Calculated properties

[r²SCAN+U+rVV10] CoCrI6 in C2/c: average Bader volume per Co atom = 12.5 Å^3, average Bader volume per Cr atom = 11.5 Å^3, average Bader volume per I atom = 40.6 Å^3
[r2SCAN meta-GGA] tetragonal YRu2GeP in I4mm: average Bader volume per Y atom = 14.9 Å^3, average Bader volume per Ru atom = 17.7 Å^3, average Bader volume per Ge atom = 16.4 Å^3, average Bader volume per P atom = 16.1 Å^3
[r2SCAN meta-GGA] HeSiO2 in R-3c: average Bader volume per He atom = 10.9 Å^3, average Bader volume per Si atom = 2.6 Å^3, average Bader volume per O atom = 17.8 Å^3
[r2SCAN meta-GGA] rhombohedral Mg4ZrTa3N8 in R-3m: average Bader volume per Mg atom = 4.7 Å^3, average Bader volume per Zr atom = 10.3 Å^3, average Bader volume per Ta atom = 10.4 Å^3, average Bader volume per N atom = 13.7 Å^3
[r2SCAN meta-GGA] Ca3Mg2Zn2 in C2/m: average Bader volume per Ca atom = 17.5 Å^3, average Bader volume per Mg atom = 29.8 Å^3, average Bader volume per Zn atom = 38.6 Å^3
[r²SCAN+rVV10] monoclinic KTlWSe4 in P21/m: average Bader volume per K atom = 21.2 Å^3, average Bader volume per Tl atom = 32.0 Å^3, average Bader volume per W atom = 17.0 Å^3, average Bader volume per Se atom = 36.6 Å^3
[r²SCAN+rVV10] monoclinic RbNaAgAs in P21/m: average Bader volume per Rb atom = 27.9 Å^3, average Bader volume per Na atom = 11.4 Å^3, average Bader volume per Ag atom = 27.0 Å^3, average Bader volume per As atom = 43.2 Å^3
[r2SCAN meta-GGA] tetragonal NpCu2Ge2 in I4/mmm: average Bader volume per Np atom = 21.4 Å^3, average Bader volume per Cu atom = 13.8 Å^3, average Bader volume per Ge atom = 18.5 Å^3